DFT results

| Compound | Space group | Method | Remark | Result |
|---|---|---|---|---|
| Na3CuVO4 | Cmcm | r2SCAN meta-GGA | - | total magnetic moment 0.00 μB per formula unit |
| trigonal TeS2 | P-3m1 | r2SCAN meta-GGA | - | total magnetic moment 0.00 μB/formula unit |
| CdI2-type TiTe2 | - | r2SCAN+D4 | - | net magnetic moment 0.00 μB/formula unit |
| W2RuCo3 | R-3m | GGA-PBEsol | doubtful: two programs disagree under PBEsol; another spin order may be lower | magnetic moment 0.64 μB/formula unit |